Computed values

Formula & Symmetry & Case & Theory & Remark & Result & experiment \\
\hline
cubic TaVCrRu & F-43m, No. 216 & - & DFT (r2SCAN) & - & heat of formation -0.21 eV atom⁻¹ & - \\
monoclinic MnB₂O₄ & C2/c, No. 15 & - & r2SCAN+U & - & B/G 2.59; P-wave velocity VP 7.70 km/s; vt 3.89 km/s; vm 4.36 km/s; T_Debye 637 K; minimum lattice thermal conductivity 2.1 W/(m K) & - \\
orthorhombic Ni₂HfGe & Cmcm, No. 63 & - & DFT (r2SCAN) & - & L* value 78; color coordinate a* -1; b* coordinate in CIELAB colour space 2; chroma in the CIE L*a*b* colour space 2 & - \\
TaCu4Al5 & P4/mmm & - & DFT (r2SCAN) & - & DOS near EF (about ±0.2 eV) 0.358 states/eV per atom & - \\
orthorhombic ZrRuAuZn & Pmmm, No. 47 & - & hybrid DFT (HSE06) & - & DOS near EF (about ±0.2 eV) 0.361 states/eV per atom; ⟨vF⟩ 5.535 10⁵ m/s & - \\
(112)-oriented tetragonal SiS₂ surface & I4₁22, No. 98 & - & DFT (r2SCAN) & - & surface energy per unit area 0.28 J/m2 & - \\
cubic MgZr₃P & Pm-3m, No. 221 & - & DFT (r2SCAN) & - & DOS near EF (about ±0.2 eV) 0.629 states/eV per atom & - \\
BaSb2O6 & P-31m & interstitial Sb & r2SCAN with HSE06 band edges & further charges may be stable & 0–0 transition energy for hole capture starting from charge state +2 3.00 eV; lattice relaxation energy for hole capture by the +2 charge state 1.20 eV; mean phonon energy Eph for capture of a hole by the +2 charge state 47 meV; lower-bound estimate of the Huang–Rhys parameter S for hole trapping in charge state +2 25.7; classical nonradiative hole-trapping barrier (defect charge +2 before capture) 0.67 eV; emission peak energy for radiative hole capture in charge state +2 1.79 eV & - \\
orthorhombic SrMg₂O₃ & Immm, No. 71 & - & hybrid DFT (HSE06) & - & computed electronic band gap 4.98 eV & - \\
orthorhombic Ga₂S₃ & Imm2, No. 44 & - & B1WC & - & computed electronic band gap 2.53 eV & Ga2S3 (Cc): band gap = 3.2 eV \\
orthorhombic CaMg₂Rh & Pnma, No. 62 & - & DFT (r2SCAN) & - & unscreened plasma frequency 3.8 eV; rms Fermi velocity 0.50 ×10⁶ m/s; ω_log 15 meV; α²F(ω)/ω-weighted RMS phonon energy 19 meV; product λ⟨ω²⟩ of electron-phonon coupling strength and mean-square phonon energy 93 meV²; phonon energy at which the cumulative electron-phonon coupling λ(ω) reaches half its total 13 meV & - \\
monoclinic Pt₄CuAl₃ & P2/m, No. 10 & lattice parameters set to Ag₄CuAl₃ values & vdW-DF-cx & - & DOS near EF (about ±0.2 eV) 0.332 states/eV per atom & - \\